Calculated properties

- tetragonal Zn2MnWN4 (I-42m, no. 121): r²SCAN shifted to the HSE06 gap long-wavelength refractive index 2.57, ε_∞ 6.63, RI at 589 nm 2.74, zero-frequency electronic birefringence Δn(0) 0.088, refractive-index anisotropy at 589 nm 0.113, photon energy at which the direct absorption coefficient reaches 1 μm⁻¹ 2.86 eV
- Li2CaThTe4 (P2/m): r²SCAN+rVV10 shifted to the HSE06 gap long-wavelength refractive index 2.71, ε_∞ 7.36, RI at 589 nm 3.11, zero-frequency electronic birefringence Δn(0) 0.099, refractive-index anisotropy at 589 nm 0.119, photon energy at which the direct absorption coefficient reaches 1 μm⁻¹ 2.38 eV
- G-praseodymium disilicate: r²SCAN shifted to the HSE06 gap long-wavelength refractive index 1.75, ε_∞ 3.06, RI at 589 nm 1.77, zero-frequency electronic birefringence Δn(0) 0.005, refractive-index anisotropy at 589 nm 0.005, ν_d 57
- defect chalcopyrite HgAl2S4: r²SCAN shifted to the HSE06 gap long-wavelength refractive index 2.29, ε_∞ 5.22, RI at 589 nm 2.40, zero-frequency electronic birefringence Δn(0) 0.057, refractive-index anisotropy at 589 nm 0.069, ν_d 14
- PbPuO5 (C2/c): r²SCAN shifted to the HSE06 gap long-wavelength refractive index 2.45, ε_∞ 5.98, RI at 589 nm 2.84, zero-frequency electronic birefringence Δn(0) 0.274, refractive-index anisotropy at 589 nm 0.183, photon energy at which the direct absorption coefficient reaches 1 μm⁻¹ 1.90 eV
- triclinic C14H14ClNO4 (P-1, no. 2): r²SCAN+rVV10 shifted to the HSE06 gap long-wavelength refractive index 1.83, ε_∞ 3.34, RI at 589 nm 1.93, zero-frequency electronic birefringence Δn(0) 0.514, refractive-index anisotropy at 589 nm 0.672, photon energy at which the direct absorption coefficient reaches 1 μm⁻¹ 2.73 eV
- triclinic C11H8Br3O7Re (P-1, no. 2): r²SCAN+rVV10 shifted to the HSE06 gap long-wavelength refractive index 2.01, ε_∞ 4.03, RI at 589 nm 2.18, zero-frequency electronic birefringence Δn(0) 0.450, refractive-index anisotropy at 589 nm 0.683, photon energy at which the direct absorption coefficient reaches 1 μm⁻¹ 2.68 eV
- monoclinic ZrGe2F8 (C2/m, no. 12): r²SCAN+rVV10 shifted to the HSE06 gap long-wavelength refractive index 1.65, ε_∞ 2.71, RI at 589 nm 1.67, zero-frequency electronic birefringence Δn(0) 0.052, refractive-index anisotropy at 589 nm 0.058, ν_d 38